IO6RhSr in P312 / HSE06+BSE / E_X (lowest bright state) 2.408 eV
Au2GaMg2 in Immm / r2SCAN / formation energy from the elements -0.45 eV per atom
BaClPPb in R3m / r2SCAN / harmonic mean of the directional hole effective masses 1.194 m0 / Hill shear modulus 12.58 GPa / VRH-averaged elastic modulus E 31.82 GPa / c11 54.97 GPa / c12 17.09 GPa
PSiTl in R3m / r2SCAN+D3(BJ) (remark: doubtful: the gap is so narrow that the bands may be crossed or inverted) / calculated bandgap energy 0.03 eV